Calculated properties

- beta-K2SO4-type Tl2SeO4: LDA (remark: it relaxed far from the starting structure) volume of the unit cell 484.4 Å³, number of atoms in the cell 28, volume per atom 17.30 Å³